compound, symmetry, theory, conventional cell volume [Å³], number of formula units Z, volume per atom [Å³]
Hg₂CdS₃, Cc, r2SCAN+rVV10, 609.8, 4, 25.41